Simulation summary

1. Mn2BiScO6 (R3, #146): MACE-MPA-0 (machine-learned potential) unit cell volume (hexagonal axes) 369.0 Å³, number of formula units Z 3
2. AlTe (aluminium monotelluride) (P6_3/mmc, #194): HSE06+D3 cell volume (8 atoms) 235.8 Å³
3. Co2NiSi2 (P3m1, #156): PBE volume of the unit cell 60.16 Å³, number of formula units Z 1, volume per atom 12.03 Å³
4. NaSiAsTe (Pca2_1, #29): r2SCAN cell volume (16 atoms) 440.6 Å³
5. Co2Fe (I4/mmm, #139): OFR2 cell volume (Z = 2) 65.70 Å³, volume per atom 10.95 Å³
6. WMoTiO9 (P4mm, #99): HSE06 unit cell volume (Z = 1) 167.5 Å³
7. PtBa2O2 (I4/mmm, #139): r2SCAN volume of the conventional unit cell 203.2 Å³, number of formula units Z 2
8. BiMg2KSe (P2/m, #10): r2SCAN+rVV10 conventional cell volume 303.8 Å³, number of atoms in the cell 10, volume per atom 30.38 Å³
9. Sn4CuNi (P4/mmm, #123): SevenNet-0 (machine-learned potential) unit cell volume 131.9 Å³, number of atoms in the cell 6
10. ordered Hf0.5Zr1.5P (I4mm, #107): r2SCAN+SOC unit cell volume 219.2 Å³, number of atoms in the cell 12
11. rock-salt LiBr (Fm-3m): r2SCAN unit cell volume 164.6 Å³, number of atoms in the cell 8
12. fluorite-type Sn2Pt (Fm-3m, #225): r2SCAN volume of the unit cell (Z = 4) 272.7 Å³
13. ordered Ga0.5Al0.5 (P4/nmm, #129): revTPSS unit cell volume 66.56 Å³, number of atoms in the cell 4, volume per atom 16.64 Å³
14. Al3GaW3Ge2 (C2, #5): r2SCAN volume of the conventional unit cell (Z = 2) 269.3 Å³, volume per atom 14.96 Å³
15. LaVO3 (Pnma): r2SCAN unit-cell volume (Z = 4) 240.6 Å³
16. WSrMg2O6 (C2/m, #12): LDA cell volume (Z = 2) 259.9 Å³
17. scheelite-type yttrium vanadate: r2SCAN volume of the unit cell (24 atoms) 283.2 Å³, volume per atom 11.80 Å³
18. AlCuPt2 (P4mm, #99): BLYP volume of the unit cell (Z = 1) 62.17 Å³, volume per atom 15.54 Å³
19. rock-salt SrSe (Fm-3m): PBEsol unit cell volume 239.0 Å³, number of formula units Z 4
20. CsLiOsO4 (I-4): SOGGA11-X unit cell volume (Z = 2) 297.3 Å³, volume per atom 21.24 Å³
21. NbBaP2O8 (P-3m1, #164): r2SCAN cell volume V (Z = 1) 176.4 Å³
22. Mn3Ti2NbP6 (P-31m): PBE conventional cell volume 173.7 Å³, number of atoms in the cell 12
23. Hf2AlN MAX phase (P63/mmc): r2SCAN cell volume (8 atoms) 125.0 Å³
24. PdRuV6 (Pm-3, #200): PBEsol unit cell volume 105.9 Å³, number of atoms in the cell 8